{"compound": "Ag₃Ga", "space_group": "#187", "method": "PET-OMAD-S (machine-learned potential)", "bulk modulus [GPa]": 102}
{"compound": "CuMnCr₄S₈", "space_group": "#216", "method": "r2SCAN meta-GGA", "remark": "metallic, and in good metals electrons carry most of the heat", "Pugh ratio (K/G)": 2.68, "longitudinal sound velocity [km/s]": 5.97, "transverse elastic wave velocity vt [km/s]": 2.98, "mean sound speed [km/s]": 3.34, "θ_Debye [K]": 382, "minimal lattice thermal conductivity (k_min) [W/m-K]": 0.98}
{"compound": "zircon-type HfSiO₄", "system": "substitutional F on the O site next to substitutional La on the Hf site (FO–LaHf)", "method": "HSE06 hybrid DFT", "remark": "the host may rearrange around F_O–La_Hf(-2); shallow levels aren't counted", "most negative thermodynamically stable charge state [e]": -2}
{"compound": "Li₈OBr₃Cl₃", "space_group": "#166", "method": "r2SCAN meta-GGA", "mean atomic volume [Å³ per atom]": 18.3}
{"compound": "CdSiAsP", "space_group": "#9", "system": "temperature: 300 K", "method": "r2SCAN meta-GGA", "a-axis κph within one 100 nm crystallite [W/m-K]": 3.4, "κL along b in a single 100 nm grain [W/m-K]": 2.9, "lattice contribution to the thermal conductivity along c within one grain of size 100 nm [W/m-K]": 3.4}
{"compound": "SbTe₂Se₆", "space_group": "#2", "system": "gap: HSE06, wavelength: 193, period: 100, width: 30, height: 150", "method": "an index that was given by hand", "remark": "with an index that was given by hand", "extinction ratio of the wire grid at 193 nm [dB]": 12.7, "wire-grid transmission for the passed polarisation at 193 nm [%]": 28, "film n at 193 nm": 1.05, "extinction coefficient k of the film at 193 nm": 2.12}
{"compound": "SmOBr", "space_group": "#129", "method": "r2SCAN+rVV10", "self-trapping energy for holes [eV]": 0.21, "self-trapped hole (STH) level above Ev [eV]": 1.04}
{"compound": "CsAgO", "space_group": "#139", "system": "substitutional Cl on the O site (ClO), in the growth environment that most promotes this defect", "method": "r2SCAN+rVV10 with HSE06 band edges", "formation energy (charge +1, Fermi level at VBM) [eV]": 1.18}
{"compound": "Rb2LiIrCl6", "space_group": "I4/m", "method": "HSE12s", "remark": "doubtful", "calculated band gap Eg [eV]": 3.33}
{"compound": "GaAlO₂", "space_group": "#166", "method": "r2SCAN meta-GGA", "total magnetic moment per atom [μB per atom]": 0.00}
{"compound": "Sc2PtAl", "space_group": "Pmm2", "method": "r2SCAN meta-GGA", "worst-axis ρ0λ [×10⁻¹⁶ Ω m²]": 59.3}
{"compound": "U₂PuO₆", "space_group": "#71", "method": "r2SCAN+U", "electron occupation of the 5f subshell per plutonium atom": 4.8, "Pu 5f-band center vs. VBM (occupied states) [eV]": -2.53, "electron occupation of the 2p subshell per oxygen atom": 4.7, "O 2p-band center vs. VBM (occupied states) [eV]": -4.16}
{"compound": "RbGeTaS₅", "space_group": "#2", "method": "r2SCAN+rVV10", "bulk modulus [GPa]": 24}
{"compound": "ZnFeO(BO3)", "space_group": "Pmc21", "method": "r2SCAN+U", "conduction-band effective mass along a [m_e]": 20, "electron mass parallel to the c-axis [m_e]": 49}
{"compound": "Mg₂CdHg₅S₈", "space_group": "#121", "method": "HSE06 hybrid DFT", "remark": "doubtful: two programs disagree under PBEsol", "mean atomic volume [Å³ per atom]": 25.1}
{"compound": "MnP₄ (110) surface", "space_group": "#9", "system": "outermost layer P, subsurface P and MnP, from the bulk band edges", "method": "HSE06 hybrid DFT", "surface EA [eV]": 3.72}